DFT results

Li2CaCeTe4 in P2/m | HSE06 | theoretical band-gap energy 1.07 eV
In2GeTe in I-42d | HSE06 | theoretical band-gap energy 0.41 eV